DFT results

Crystal; Method; Interfacial energy [J/m^2]
film of Ta2Se on AlSb(110); r²SCAN; 0.09
film of ScGa3 on AlN(10-10); r²SCAN; 1.55
film of Be on GaP(110); r²SCAN; 1.81
Ni2Ge on CdSe(0001); r²SCAN; 1.13
film of Sc3Si5 on diamond(111); r²SCAN; 1.97
film of Ni2P on Ge(001); r²SCAN; 0.79
film of Mo2S3 on CdZnTe2(001); r²SCAN; 0.32
film of VRh3 on GaAs(001); r²SCAN; 0.56
film of Ru2Si on Si(001), with Ag segregation; r²SCAN; -0.06
film of V2Ga5 on InGaP2(001); r²SCAN; 0.81
Hf5Ge3 on Cd2SeTe(001); r²SCAN; -0.01
film of NbB2 on α-Ga2O3(0001); r²SCAN; 0.55
film of NbC on Si(110); r²SCAN; 0.73
film of IrGa on CdTe(110); r²SCAN; 0.71
Au on GaAs(001); r²SCAN; 0.57
film of Tl on InAs(110); r²SCAN; 0.52